Computed values

CaAgVO4 [Pnma] | DFT-r2SCAN | volume of the conventional unit cell (Z = 4) 387.5 Å³ | volume per atom 13.84 Å³
SrAuAs [P63/mmc] | DFT-r2SCAN | volume of the conventional unit cell (Z = 2) 149.5 Å³
Na3Cd2TaO6 [C2/m] | DFT-r2SCAN | volume of the conventional unit cell 300.2 Å³ | number of atoms in the cell 24
Hf5N5O2 [C2/m] | DFT-PBE | volume of the conventional unit cell 280.5 Å³ | number of formula units Z 2
Ta4Rh [I4/m] | optB88-vdW | volume of the conventional unit cell 172.8 Å³ | number of atoms in the cell 10
CdGeSb2Te5 [P3m1] | rev-vdW-DF2 | volume of the conventional unit cell (9 atoms) 272.9 Å³ | volume per atom 30.32 Å³
Li2Al3AsO8 [R-3m] | DFT-r2SCAN | volume of the conventional unit cell (hexagonal axes) 383.9 Å³ | number of formula units Z 3 | volume per atom 9.140 Å³
Zr5SnSb3 [Amm2] | DFT-r2SCAN | volume of the conventional unit cell 801.7 Å³ | number of atoms in the cell 36 | volume per atom 22.27 Å³